First-principles data

At the r²SCAN level, cubic Rh2CuIn [Fm-3m] shows a net moment of 0.00 μB per formula unit.